1. Na5HfP3 (sodium hafnium phosphide) (space group P21/c, No. 14): HSE06 unit cell volume 818.6 Å³, number of atoms in the cell 36
2. ZnSbI (space group Cmcm): r²SCAN+rVV10 unit cell volume 403.8 Å³, number of formula units Z 4